DFT results

MACE-MPA-0 (machine-learned potential) predicts that Zr3Si3N8 in P-6, #174 has a volume of the unit cell of 189.6 Å³ and a number of atoms in the cell of 14.
r2SCAN predicts that Cu5Sb in C2/m, #12 has a unit-cell volume of 161.0 Å³, a number of formula units Z of 2 and a volume per atom of 13.42 Å³.